Simulation summary

DFT (r2SCAN) predicts that MgO12Rh3Y4 (P-1, No. 2) has an energy above the convex hull of 10 meV/atom, an energy of cohesion of 6.06 eV/atom, a N(E_F) of 0.35 per eV per atom, a γ_bare of 16.4 mJ/(mol K²) and a density of 6.44 g/cm³.